We ran HSE06 on KMgBr3 (R3m) and found that its formation energy is -1.7 eV per atom.
We ran r2SCAN on Rb2CrCl5 (P4/mmm) and found that its magnetisation μ0M in r2SCAN is 0.00 T.
When MgZnSe2 (P3m1) (-1.5% (0001) biaxial strain, out-of-plane dimension fixed) is calculated with HSE06@PBE, the theoretical smallest direct gap is 2.770 eV.
We ran r2SCAN+rVV10 on Li2SnF4 (C2/m) and found that its net magnetic moment is 0.0 μB per atom.
When CaMn(CO3)2 (R-3) (start: r²SCAN) is calculated with spin-polarised G₀W₀@r2SCAN (with PBEsol+U's spin-orbit coupling added), the band gap by G0W0 from r2SCAN with spin-orbit coupling is 6.75 eV, the splitting of the conduction edge between the spins by G0W0 from r2SCAN with spin-orbit coupling is 0.00 eV and the margin from the conduction edge up to the lowest empty d level by G0W0 from r2SCAN with spin-orbit coupling is 0.00 eV.
We ran PBE+D3(BJ) on Sn2GeSi (P-4m2) (+1% equibiaxial strain in (001)) and found that its lowest optical phonon at the zone centre (negative if imaginary) is 53.64 cm⁻¹.
When AlB2-type yttrium disilicide is calculated with PBEsol, the lowest optical phonon at the zone centre (negative if imaginary) is 136.8 cm⁻¹.
When Nb3Sb (Pm-3n) is calculated with PBEsol, the shear modulus (Hill average) is 89.18 GPa, the Young's modulus (Hill average) is 231.0 GPa, the elastic constant C11 is 336.2 GPa, the elastic constant C12 is 113.4 GPa, the elastic constant C44 is 76.81 GPa and the Poisson's ratio (Hill average) is 0.295.
When CaMg2AsN (C2/m) is calculated with r2SCAN (remark: doubtful), the mean electronic relative permittivity is 6.192 and the long-wavelength refractive index (mean over directions) is 2.488.
We ran r2SCAN+rVV10 on AgInSiTe4 (Cmcm) and found that its theoretical band gap is 0.0 eV.
When KRa3F6 (R-3m) is calculated with r2SCAN, the density is 5.38 g/cm³, the energy above competing phases is 45 meV/atom, the cohesive energy is 4.65 eV/atom and the states at Fermi level is 0.09 per eV per atom.
We ran an optimally tuned hybrid (PBE-based, from PBEsol's permittivity) on Cd3AsI3 (Cm) (permittivity: PBEsol) and found that its tuned share of exact exchange at short range is 46.6 % and its spread of the Wannier function that it's tuned on is 2.29 Å².